Q: What does DFT-r2SCAN give for the 121Sb Mössbauer effect in lithium antimonide (Li₂Sb) (P-62c)?
A: The average Mössbauer isomer shift (IS) referenced to InSb is 0.49 mm/s.